Calculated properties

Calculations on Ti2Mg3O5 (space group R-3m) with DFT (r2SCAN) yield a volume of the conventional unit cell (hexagonal axes, 30 atoms) of 279.9 Å³.
Calculations on Ti2CuO5 (space group C2/c) with r2SCAN+U yield a volume of the unit cell (32 atoms) of 339.8 Å³ and a volume per atom of 10.62 Å³.
Calculations on ZnCuAgY3Al3 (space group P-6) with DFT (PBEsol) yield a cell volume V of 176.0 Å³ and a number of atoms in the cell of 9.
Calculations on L12 Ni3Mn with DFT (r2SCAN) yield a cell volume (Z = 1) of 44.67 Å³.
Calculations on palladium (Pd) (space group Fm-3m) with optB88-vdW yield a unit cell volume (4 atoms) of 61.15 Å³.
Calculations on orthorhombic vanadia (space group Pmmn) with PBE+D3(BJ) yield a volume of the unit cell of 181.7 Å³ and a number of atoms in the cell of 14.
Calculations on LaPtCuGa2 (space group P4/nmm) with DFT (r2SCAN) yield a unit cell volume of 186.3 Å³ and a number of atoms in the cell of 10.
Calculations on Ir3Li (space group Imm2) with PET-OMat-S (machine-learned potential) yield a unit cell volume (8 atoms) of 110.9 Å³.